DFT results

With r2SCAN meta-GGA, we obtain for cubic titanium pyrophosphate [Pa$\bar{3}$] a stiffness matrix element C$_{11}$ of 249 GPa, a stiffness matrix element C$_{12}$ of 77.7 GPa and a stiffness matrix element C$_{44}$ of 44.4 GPa. With DFT (PBEsol), we obtain for the (001) facet of orthorhombic IrPTe [Pbca] (6.1 Å thick film) an E$_{surf}$ of 0.8 J m⁻². Calculations on cubic Cs$_8$Cu$_6$ReF$_{18}$ [Fm$\bar{3}$m] with r²SCAN+U yield a heat of formation of -2.2 eV/atom. With r2SCAN meta-GGA, we obtain for the (201) surface of Th2NiB10 [Pbam] (ending in 2 B over B) a shift of the outer B atoms toward the vacuum, relative to the slab midplane of -0.15 Å. With phonons at Γ and the response to a field (r²SCAN+rVV10), we obtain for monoclinic SbAsTe$_3$ [C2/m] (temperature: 600, carriers: electrons, doping: 19) an AMSET input static dielectric constant ε$_0$ of 99.8 and an effective polar-optical-phonon (POP) energy of 15 meV. Calculations on the (100) facet of orthorhombic ordered GaSb$_{0.25}$P$_{0.75}$ [Amm2] with r²SCAN+rVV10 yield an E$_{surf}$ of 0.8 J m⁻². With r2SCAN meta-GGA, we obtain for orthorhombic Ag$_4$AuF$_5$ [Immm] (remark: has imaginary modes; without LO-TO splitting) a maximum zone-center phonon frequency (no LO-TO splitting) of 442 1/cm. Calculations on tetragonal ScNi$_2$P$_2$ [P4/nmm] with r2SCAN meta-GGA yield an average interband ε₂ between 800 and 2500 nm of 35. With HSE06 hybrid DFT, we obtain for tetragonal Ti$_4$CuNi [P4/mmm] (pressurized to 4 GPa) a density of states N(E) averaged over approximately E$_F$ ± 0.2 eV of 0.467 states/eV per atom. Calculations on n-type carriers in triclinic Pb$_2$AuI$_7$ [P$\bar{1}$] with HSE06 with spin–orbit coupling yield a Seebeck coefficient at 900 K and a carrier concentration of 1e+18 cm⁻³ of -688 μV/K, a Seebeck coefficient at 900 K and a carrier concentration of 1e+19 cm⁻³ of -515 μV/K, a Seebeck coefficient at 900 K and a carrier concentration of 1e+20 cm⁻³ of -316 μV/K and a Seebeck coefficient at 900 K and a carrier concentration of 1e+21 cm⁻³ of -107 μV/K. With r²SCAN with spin–orbit coupling, we obtain for n-type carriers in tetragonal Ba$_9$Ge$_4$O [I4/m] (remark: The undoped crystal's own electrons and holes change the coefficient by 10 μV/K or more up to 10¹⁹ per cm³ at 600 K and up to 10²⁰ at 900 K, and the second set's often at heavier doping and lower temperature too. Those values hang on the gap, and on giving electrons and holes the same relaxation time. r2SCAN usually makes a gap too narrow. HSE06 gives these bands a gap of 0.39 eV) a maximum power factor per unit relaxation time (PF/τ) at 300 K of 6.5 ×10¹⁰ W/(m K² s), a maximum power factor per unit relaxation time (PF/τ) at 600 K of 16 ×10¹⁰ W/(m K² s) and a maximum power factor per unit relaxation time (PF/τ) at 900 K of 22 ×10¹⁰ W/(m K² s). Calculations on MgSc2S3 [P-3m1] with HSE06 hybrid DFT yield a calculated VBM–CBM gap of 0.0 eV. Measurements on unstrained As2Te3 (monoclinic, C2/m) find a band gap of 1.0 eV (0 K). With DD-r²SCANH, we obtain for α-arsenic tritelluride [C2/m] (-1% equibiaxial strain in (001)) a calculated VBM–CBM gap of 0.6 eV. Calculations on monoclinic La$_2$Si$_2$O$_7$(011) on top of cubic AlP(110) with r²SCAN+rVV10 yield a work of separation (WoS) of 1.20 J m⁻², a shortest interatomic distance across the interface of 1.82 Å and a potential step due to the interface dipole of -3.36 eV. With r2SCAN meta-GGA, we obtain for tetragonal Ti$_3$Cu$_2$Au$_2$ [I4/mmm] a PDOS(E$_F$) of titanium 3d orbitals per eV per atom of Ti of 0.55, a PDOS(E$_F$) of copper 3d orbitals per eV per atom of Cu of 0.047 and a PDOS(E$_F$) of gold 5d orbitals per eV per atom of Au of 0.037. With r2SCAN meta-GGA, we obtain for orthorhombic GdPu$_2$H$_8$ [Immm] a PDOS(E$_F$) of gadolinium 5d orbitals per eV per atom of Gd of 0.14, a PDOS(E$_F$) of gadolinium 4f orbitals per eV per atom of Gd of 0.027, a PDOS(E$_F$) of plutonium 6d orbitals per eV per atom of Pu of 0.12, a PDOS(E$_F$) of plutonium 5f orbitals per eV per atom of Pu of 1.42 and a PDOS(E$_F$) of hydrogen 1s orbitals per eV per atom of H of 0.008. With r2SCAN meta-GGA, we obtain for monoclinic NaEu$_3$Ti$_4$O$_{12}$ [Pm] a PDOS(E$_F$) of europium 5d orbitals per eV per atom of Eu of 0.026, a PDOS(E$_F$) of europium 4f orbitals per eV per atom of Eu of 4.39, a PDOS(E$_F$) of titanium 3d orbitals per eV per atom of Ti of 0.10 and a PDOS(E$_F$) of oxygen 2p orbitals per eV per atom of O of 0.031. Calculations on tetragonal V$_2$Pd$_3$ [I4/mmm] (uniaxial [110] strain of +3%, laterally clamped) with OFR2 yield a density of states N(E) averaged over approximately E$_F$ ± 0.2 eV of 1.045 states/eV per atom. With r²SCAN+SOC, we obtain for a Sc substitutional on Au (Sc$_{Au}$) in cubic Nb$_3$Au [Pm$\bar{3}$n] (1 in every 8 substituted) a substitution energy of 1.0 eV. With r2SCAN meta-GGA, we obtain for VCo2Pt6 [Fmmm] a stiffness matrix element C$_{44}$ of 102 GPa, a stiffness matrix element C$_{55}$ of 173 GPa and a stiffness matrix element C$_{66}$ of 105 GPa. With r²SCAN with HSE06 band edges, we obtain for a Zn-on-Cu antisite defect (Zn$_{Cu}$) in stannite CZTSe (in the growth limit that most favours this defect) a formation energy E$_f$ of the defect with charge +1 for a Fermi level at the top of the valence band of -0.06 eV and a formation energy E$_f$ of the defect with charge 0 for a Fermi level at the top of the valence band of 0.54 eV. With r2SCAN meta-GGA, we obtain for orthorhombic Hf$_4$ZnN$_2$ [Cmcm] a shear modulus of 120 GPa and a Young's modulus of 298 GPa. With r2SCAN meta-GGA, we obtain for cubic MgIrCuZn [F$\bar{4}$3m] a calculated band gap with SOC of 0.00 eV. Calculations on free holes in PbFCl-type lanthanum fluorosulfide with HSE06 with spin–orbit coupling yield a Seebeck coefficient at 900 K and a carrier concentration of 1e+18 cm⁻³ of 758 μV/K, a Seebeck coefficient at 900 K and a carrier concentration of 1e+19 cm⁻³ of 560 μV/K, a Seebeck coefficient at 900 K and a carrier concentration of 1e+20 cm⁻³ of 364 μV/K and a Seebeck coefficient at 900 K and a carrier concentration of 1e+21 cm⁻³ of 184 μV/K. Calculations on MoNi3 [P63/mmc] with DFT (PBEsol) yield a density of states N(E) averaged over approximately E$_F$ ± 0.2 eV of 1.050 states/eV per atom. With r2SCAN meta-GGA, we obtain for rhombohedral CaUP$_2$ [R$\bar{3}$m] an electronic DOS at the Fermi energy of 0.56 per eV per atom. With r²SCAN with HSE06 band edges, we obtain for a Sn substitutional on Sb (Sn$_{Sb}$) in orthorhombic BaSbO$_2$Cl [Cmcm] a full width at half maximum of the emission band at 300 K for electron capture at charge 0 of 0.61 eV. Calculations on a Sn vacancy (V$_{Sn}$) in orthorhombic Ag$_2$SnTeSe$_2$ [Cmc2$_1$] (in the growth limit that most favours this defect) with r²SCAN+rVV10 with HSE06 band edges yield a formation energy E$_f$ of the defect with charge +2 for a Fermi level at the top of the valence band of 1.86 eV, a formation energy E$_f$ of the defect with charge 0 for a Fermi level at the top of the valence band of 1.26 eV, a formation energy E$_f$ of the defect with charge -1 for a Fermi level at the top of the valence band of 1.94 eV, a formation energy E$_f$ of the defect with charge -2 for a Fermi level at the top of the valence band of 2.71 eV and a formation energy E$_f$ of the defect with charge -3 for a Fermi level at the top of the valence band of 4.03 eV. With r²SCAN with spin–orbit coupling, we obtain for n-type carriers in trigonal strontium zinc tantalate [P$\bar{3}$m1] a highest power factor normalised by the relaxation time at 300 K with a Seebeck coefficient of magnitude no less than 100 microvolts per K of 3.8 ×10¹⁰ W/(m K² s). Calculations on trigonal Na$_5$Al(PO$_4$)$_2$F$_2$ [P$\bar{3}$] with r2SCAN meta-GGA yield an average Bader volume per Na atom of 8.3 Å^3, an average Bader volume per Al atom of 3.1 Å^3, an average Bader volume per P atom of 2.8 Å^3, an average Bader volume per O atom of 16.1 Å^3 and an average Bader volume per F atom of 13.8 Å^3. With r²SCAN+U shifted to the HSE06 gap, we obtain for trigonal BaFeAtO$_6$ [P312] a RI (long-wavelength limit) of 2.00, an optical dielectric constant of 4.01, a RI at 589 nm of 2.12, an optical anisotropy Δn in the long-wavelength limit of 0.115, a 589 nm birefringence of 0.184 and an energy at which direct absorption first reaches 1 per micrometre of 2.36 eV. Calculations on Ca3Ni7B2 [R-3m] with r²SCAN with spin–orbit coupling (remark: The undoped crystal's own electrons and holes change the coefficient by 10 μV/K or more up to 10²¹ per cm³ at 300 K, up to 10²¹ at 600 K and up to 10²¹ at 900 K, and the second set's often at heavier doping and lower temperature too. Those values, of which some even have their sign reversed, hang on the overlap, and on giving electrons and holes the same relaxation time. r2SCAN can close a real gap. HSE06 gives these bands no gap) yield an intrinsic electrical conductivity divided by the relaxation time at 300 K of 99 ×10¹⁸ per Ω m s, an intrinsic electrical conductivity divided by the relaxation time at 600 K of 110 ×10¹⁸ per Ω m s and an intrinsic electrical conductivity divided by the relaxation time at 900 K of 120 ×10¹⁸ per Ω m s.